wurtzite BeTe (space group P63mc)
functional: WC
conventional cell volume: 88.58 Å³
number of atoms in the cell: 4